crystal  symmetry  functional  DOS effective mass m*_DOS (holes) [m_e]  300 K effective density of valence-band states NV [cm^-3]  E(VB) − E(VB−1) [eV]
Ge2IBr3  C2/m  r2SCAN+rVV10  3.3  1.5e+20  0.08
PtSe2F  P-1  r2SCAN+rVV10  1.4  4.1e+19  0.33